Computed values

Mobile holes (h⁺) in silver gallium aluminum oxide (Ag2GaAlO4) [I-4] was studied in r2SCAN + spin-orbit coupling (remark: The undoped crystal's own electrons and holes change the coefficient by 10 μV/K or more up to 10¹⁸ per cm³ at 600 K and up to 10¹⁹ at 900 K, and the second set's often at heavier doping and lower temperature too. Those values, of which some even have their sign reversed, hang on the gap, and on giving electrons and holes the same relaxation time. r2SCAN usually makes a gap too narrow. HSE06 gives these bands a gap of 1.95 eV), where its thermoelectric power (TEP) at room temperature with doping of 1e+18 per cubic centimetre equals 775 uV/K, its thermoelectric power (TEP) at room temperature with doping of 1e+19 per cubic centimetre equals 576 uV/K, its thermoelectric power (TEP) at room temperature with doping of 1e+20 per cubic centimetre equals 378 uV/K and its thermoelectric power (TEP) at room temperature with doping of 1e+21 per cubic centimetre equals 184 uV/K. Conduction electrons in Zr2Pd2InBi intermetallic [I-42d] was studied in HSE06 + spin-orbit coupling, where its thermoelectric power (TEP) at room temperature with doping of 1e+18 per cubic centimetre equals -539 uV/K, its thermoelectric power (TEP) at room temperature with doping of 1e+19 per cubic centimetre equals -343 uV/K, its thermoelectric power (TEP) at room temperature with doping of 1e+20 per cubic centimetre equals -160 uV/K and its thermoelectric power (TEP) at room temperature with doping of 1e+21 per cubic centimetre equals -37 uV/K. Holes in MgAl2Si6O16 [P1] was studied in HSE06 + spin-orbit coupling (remark: The holes are so heavy that they may hop rather than move in bands, which the calculation assumes), where its thermoelectric power (TEP) at room temperature with doping of 1e+18 per cubic centimetre equals 704 uV/K, its thermoelectric power (TEP) at room temperature with doping of 1e+19 per cubic centimetre equals 506 uV/K, its thermoelectric power (TEP) at room temperature with doping of 1e+20 per cubic centimetre equals 308 uV/K and its thermoelectric power (TEP) at room temperature with doping of 1e+21 per cubic centimetre equals 114 uV/K. Conduction electrons in alpha-Zn3(PO4)2 was studied in HSE06 + spin-orbit coupling, where its thermoelectric power (TEP) at room temperature with doping of 1e+18 per cubic centimetre equals -392 uV/K, its thermoelectric power (TEP) at room temperature with doping of 1e+19 per cubic centimetre equals -202 uV/K and its thermoelectric power (TEP) at room temperature with doping of 1e+20 per cubic centimetre equals -64 uV/K. Conduction electrons in InSiTe3 [C2/m] was studied in r2SCAN + spin-orbit coupling (remark: The undoped crystal's own electrons and holes change the coefficient by 10 μV/K or more up to 10¹⁸ per cm³ at 600 K and up to 10¹⁹ at 900 K, and the second set's often at heavier doping and lower temperature too. Those values hang on the gap, and on giving electrons and holes the same relaxation time. r2SCAN usually makes a gap too narrow. HSE06 gives these bands a gap of 0.91 eV), where its thermoelectric power (TEP) at room temperature with doping of 1e+18 per cubic centimetre equals -497 uV/K, its thermoelectric power (TEP) at room temperature with doping of 1e+19 per cubic centimetre equals -302 uV/K, its thermoelectric power (TEP) at room temperature with doping of 1e+20 per cubic centimetre equals -132 uV/K and its thermoelectric power (TEP) at room temperature with doping of 1e+21 per cubic centimetre equals -45 uV/K. Within r2SCAN + spin-orbit coupling, conduction electrons in lithium gallium oxide (LiGaO2) [Pna21] is found to have a thermoelectric power (TEP) at room temperature with doping of 1e+18 per cubic centimetre of -380 uV/K, a thermoelectric power (TEP) at room temperature with doping of 1e+19 per cubic centimetre of -192 uV/K and a thermoelectric power (TEP) at room temperature with doping of 1e+20 per cubic centimetre of -58 uV/K. Mobile holes (h⁺) in double perovskite NaLa2TaO6 was studied in r2SCAN + spin-orbit coupling, where its thermoelectric power (TEP) at room temperature with doping of 1e+18 per cubic centimetre equals 758 uV/K, its thermoelectric power (TEP) at room temperature with doping of 1e+19 per cubic centimetre equals 559 uV/K, its thermoelectric power (TEP) at room temperature with doping of 1e+20 per cubic centimetre equals 361 uV/K and its thermoelectric power (TEP) at room temperature with doping of 1e+21 per cubic centimetre equals 168 uV/K. Within r2SCAN + spin-orbit coupling, mobile holes (h⁺) in potassium titanium fluoride (K2TiF6) [P63mc] (remark: The holes are so heavy that they may hop rather than move in bands, which the calculation assumes) is found to have a thermoelectric power (TEP) at room temperature with doping of 1e+18 per cubic centimetre of 830 uV/K, a thermoelectric power (TEP) at room temperature with doping of 1e+19 per cubic centimetre of 631 uV/K, a thermoelectric power (TEP) at room temperature with doping of 1e+20 per cubic centimetre of 433 uV/K and a thermoelectric power (TEP) at room temperature with doping of 1e+21 per cubic centimetre of 238 uV/K. Mobile holes (h⁺) in beta-MgCl2 was studied in r2SCAN + spin-orbit coupling, where its thermoelectric power (TEP) at room temperature with doping of 1e+18 per cubic centimetre equals 612 uV/K, its thermoelectric power (TEP) at room temperature with doping of 1e+19 per cubic centimetre equals 414 uV/K, its thermoelectric power (TEP) at room temperature with doping of 1e+20 per cubic centimetre equals 220 uV/K and its thermoelectric power (TEP) at room temperature with doping of 1e+21 per cubic centimetre equals 66 uV/K. Mobile holes (h⁺) in ordered Cd0.25Zn0.75O [P3m1] was studied in HSE06 + spin-orbit coupling, where its thermoelectric power (TEP) at room temperature with doping of 1e+18 per cubic centimetre equals 667 uV/K, its thermoelectric power (TEP) at room temperature with doping of 1e+19 per cubic centimetre equals 469 uV/K, its thermoelectric power (TEP) at room temperature with doping of 1e+20 per cubic centimetre equals 271 uV/K and its thermoelectric power (TEP) at room temperature with doping of 1e+21 per cubic centimetre equals 82 uV/K. Within r2SCAN + spin-orbit coupling, mobile holes (h⁺) in gallium niobium oxide (GaNbO4) [Pnc2] is found to have a thermoelectric power (TEP) at room temperature with doping of 1e+18 per cubic centimetre of 689 uV/K, a thermoelectric power (TEP) at room temperature with doping of 1e+19 per cubic centimetre of 490 uV/K, a thermoelectric power (TEP) at room temperature with doping of 1e+20 per cubic centimetre of 292 uV/K and a thermoelectric power (TEP) at room temperature with doping of 1e+21 per cubic centimetre of 101 uV/K. Within HSE06 + spin-orbit coupling, electrons in SrGa2Te4 [I422] is found to have a thermoelectric power (TEP) at room temperature with doping of 1e+18 per cubic centimetre of -300 uV/K, a thermoelectric power (TEP) at room temperature with doping of 1e+19 per cubic centimetre of -125 uV/K and a thermoelectric power (TEP) at room temperature with doping of 1e+20 per cubic centimetre of -33 uV/K.